compound, symmetry, theory, remark, result
Ti5Nb2Co2Pd, P4/mbm, DFT-r2SCAN, -, total spin moment 0.00 μB per formula unit
Ti-Ni-Al compound Ti2Ni9Al, P4/mmm, DFT-r2SCAN, -, net magnetic moment 0.50 μB/formula unit
Li-Ca compound Li7Ca6, R-3m, r²SCAN+rVV10, -, magnetic moment 0.00 μB/formula unit
iron thallium fluoride FeTl2F8, P21/c, DFT-r2SCAN, another spin order may be lower, magnetic moment per formula unit 4.77 μB
barium cerium zinc silicide BaCeZn2Si2, P-3m1, DFT-r2SCAN, -, net moment per formula unit 0.00 μB
Ca4YO(BO3)3 (yttrium calcium oxoborate), Cm, r²SCAN+rVV10, -, net moment per formula unit 0.00 μB
La2ON, P4/mmm, DFT-r2SCAN, -, net moment 0.00 μB/formula unit
ScOs3B4, Cmcm, r²SCAN+rVV10, -, total magnetic moment per formula unit 0.00 μB